First-principles data

C₈H₆I₄ (space group P-1, #2) by HSE06+BSE → electron–hole binding energy of the lowest direct excitonic state 0.781 eV, spectral position of the lowest-energy bright exciton 2.682 eV, real part of the complex refractive index at 589 nm with excitonic effects 2.332
Cu₂CdGeSe₂S₂ (space group Fmm2, #42), F-on-Se substitution (F_Se) by DFT-HSE06 → (+/-) charge transition level above the VBM 0.93 eV, (+/-) charge transition level below the CBM 0.29 eV
BaP₃ (space group P2₁/c, #14) by DFT-r2SCAN → calculated E_g^dir 1.788 eV
cubic YPt₃ (100) on body-centered cubic molybdenum (100) by r²SCAN+rVV10 → interface separation energy 4.73 J/m², minimum atom–atom distance between film and substrate 2.51 Å
C₈H₃₂N₄O₁₆P₄ (space group I-4, #82) by HSE06+D3(BJ) → electron effective mass 0.99 m_0
YBiPuO₂ (space group I4mm, #107) by DFT-r2SCAN → number of electrons in occupied 6d states per Pu atom 1.6, centroid of the occupied Pu 6d PDOS (E_F = 0) -4.58 eV, number of electrons in occupied 5f states per Pu atom 5.2, centroid of the occupied Pu 5f PDOS (E_F = 0) -1.18 eV, number of electrons in occupied 2p states per O atom 4.8, centroid of the occupied O 2p PDOS (E_F = 0) -5.07 eV
NaSrScCl₆ (space group P-31c, #163) by r²SCAN+rVV10 shifted to the HSE06 gap → index of refraction at 589 nm for light polarized perpendicular to the c-axis 1.74, index of refraction for c-polarized light (589 nm) 1.72
TlCuPO₄ (space group C2/c, #15) by DFT-r2SCAN → average Tl vibrational frequency ω_av 50 cm⁻¹, average Cu vibrational frequency ω_av 215 cm⁻¹, average P vibrational frequency ω_av 617 cm⁻¹, average O vibrational frequency ω_av 496 cm⁻¹
MgIn2S4 (space group Fd-3m) by DD-RSH-CAM with spin-orbit coupling → calculated DD-RSH-CAM direct–fundamental gap difference E_g,dir − E_g 0.00 eV
HfZrTiNi₂Pd₂As₄ (space group Pm, #6) by r²SCAN + spin-orbit coupling (remark: The undoped crystal's own electrons and holes change the coefficient by 10 μV/K or more up to 10²⁰ per cm³ at 300 K, up to 10²¹ at 600 K and up to 10²¹ at 900 K, and the second set's often at heavier doping and lower temperature too. Those values, of which some even have their sign reversed, hang on the overlap, and on giving electrons and holes the same relaxation time. r2SCAN can close a real gap. HSE06 gives these bands no gap) → intrinsic σ/τ along the most conductive axis at 300 K 20 ×10¹⁸ per Ω m s, intrinsic σ/τ along the most conductive axis at 600 K 26 ×10¹⁸ per Ω m s, intrinsic σ/τ along the most conductive axis at 900 K 33 ×10¹⁸ per Ω m s, undoped σ/τ along the second-best conducting axis at 300 K 11 ×10¹⁸ per Ω m s, undoped σ/τ along the second-best conducting axis at 600 K 16 ×10¹⁸ per Ω m s, undoped σ/τ along the second-best conducting axis at 900 K 20 ×10¹⁸ per Ω m s
Bi₄MnFe₃O₁₂ (space group P1, #1) by r²SCAN+U shifted to the HSE06 gap → long-wavelength limit of the optical refractive index n_∞ 2.42, high-frequency dielectric constant 5.87, refractive index at 589 nm 2.54, optical birefringence (λ → ∞) 0.097, refractive-index anisotropy at 589 nm 0.117, threshold energy for direct absorption of 1 per micrometer 2.82 eV
(CoₓRh₁₋ₓ)₂MnAl (x = 0.75) (space group Fm-3m, #225), random alloy by DFT-r2SCAN → mean atomic volume 12.0 A^3/atom
sodium (110) on top of osmium diboride (110) (ruthenium diboride structure) by r²SCAN+rVV10 → work of interfacial separation per unit area 1.87 J/m², work of adhesion (lesser of the work of separation and twice the metal surface energy) 0.53 J/m², wetting angle θ 0 °, interfacial spacing d 2.05 Å
Y₂ZrZn₃ (space group P-3m1, #164) by DFT-r2SCAN → ρλ figure of merit along the worst transport axis 26.6 ×10⁻¹⁶ Ω m²
PbTe₃ (space group P4/mmm, #123), (110) facet, terminated by PbTe₃ over PbTe₃ by r²SCAN+rVV10 → surface energy per unit area 0.33 J/m²
Cd₆S₂SeTe₃ (space group Cm, #8), neutral Se-on-S antisite defect (Se_S) (site 2 of 2), 36-atom supercell by GW (G0W0 from PBEsol) → calculated maximum bandgap in the neighbourhood of the Fermi energy 0.873 eV, calculated E_LUMO − E_HOMO 0.873 eV